Calculated properties

At the vdW-DF2 level, BrClGe (C2/m, No. 12) shows a conventional cell volume (12 atoms) of 376.4 Å³.
According to DFT-PBE, Ba<sub>2</sub>LaO<sub>6</sub>Ta (R-3, No. 148) has a conventional cell volume (hexagonal axes) of 495.9 Å³ and a number of atoms in the cell of 30.
At the PET-MAD-S 1.6 (machine-learned potential) level, KZnSb (P-6m2) shows a conventional cell volume (3 atoms) of 93.77 Å³ and a volume per atom of 31.26 Å³.
At the DFT-r2SCAN level, BeO (Pnma, No. 62) shows a conventional cell volume (Z = 4) of 61.36 Å³ and a volume per atom of 7.670 Å³.
According to DFT-PBEsol, GeMg<sub>3</sub>O<sub>8</sub>Zn<sub>3</sub> (C2/m, No. 12) has a conventional cell volume (30 atoms) of 302.1 Å³.
At the DFT-r2SCAN level, WC-type NbN (P-6m2) shows a conventional cell volume (2 atoms) of 21.72 Å³.
At the MACE-MPA-0 (machine-learned potential) level, AlGa<sub>3</sub>N<sub>4</sub> (R3m, No. 160) shows a conventional cell volume (hexagonal axes) of 274.1 Å³ and a number of atoms in the cell of 24.
At the rev-vdW-DF2 level, Ta2Mo2S7Te (P3m1) shows a conventional cell volume (12 atoms) of 233.5 Å³.
At the HISS level, Cd<sub>3</sub>MoN<sub>4</sub> (Pmn2<sub>1</sub>, No. 31) shows a conventional cell volume of 238.9 Å³ and a number of atoms in the cell of 16.
At the HSE12 level, CuGa<sub>2</sub>Ti<sub>6</sub> (P-62m, No. 189) shows a conventional cell volume (9 atoms) of 143.2 Å³.
According to DFT-r2SCAN, MgAg2SiPo4 (I-4) has a conventional cell volume (Z = 2) of 553.0 Å³.
At the DFT-r2SCAN level, Be<sub>11</sub>GeSe<sub>12</sub> (P-31m, No. 162) shows a conventional cell volume of 956.2 Å³, a number of formula units Z of 2 and a volume per atom of 19.92 Å³.
According to DFT-PBEsol, NbRu<sub>2</sub>Ta (P4/mmm, No. 123) has a conventional cell volume (4 atoms) of 62.16 Å³ and a volume per atom of 15.54 Å³.
At the PBE+U level, Ag<sub>6</sub>EuIn<sub>6</sub> (Immm, No. 71) shows a conventional cell volume of 574.9 Å³ and a number of atoms in the cell of 26.
At the DFT-r2SCAN level, As<sub>4</sub>PSc<sub>5</sub> (I4/m, No. 87) shows a conventional cell volume (20 atoms) of 403.4 Å³.
At the DFT-r2SCAN level, tetragonal SeTl shows a conventional cell volume (16 atoms) of 470.1 Å³.